Calculated properties

| formula | space group | method | remark | Pugh's ratio B/G | speed of sound (longitudinal) [km s⁻¹] | transverse sound velocity [km s⁻¹] | v_m [km s⁻¹] | θ_D [K] | minimum lattice thermal conductivity [W/m-K] |
|---|---|---|---|---|---|---|---|---|---|
| C14H6Ag2N2NiO10 | P-1 | r2SCAN+rVV10 | - | 2.45 | 3.96 | 2.04 | 2.28 | 311 | 0.94 |
| Ni2IrSi | Fmmm, orthorhombic | r2SCAN | metallic, and in good metals electrons carry most of the heat | 2.49 | 5.71 | 2.92 | 3.27 | 430 | 1.3 |
| Mg6PdIn | P4/mmm | r2SCAN | metallic, and in good metals electrons carry most of the heat | 2.31 | 4.72 | 2.48 | 2.77 | 303 | 0.73 |
| V12IrGe3 | Pmmm, orthorhombic | r2SCAN | metallic, and in good metals electrons carry most of the heat | 2.27 | 6.48 | 3.41 | 3.81 | 479 | 1.3 |